{"compound": "Al2Ga2N2PAs", "space_group": "Amm2, no. 38", "system": "Amm2 order with 67% unlike pairs", "method": "TPSS", "remark": "doubtful: it includes the strain energy of another functional's geometry", "ΔE relative to the Cm configuration [meV per atom]": -3.426}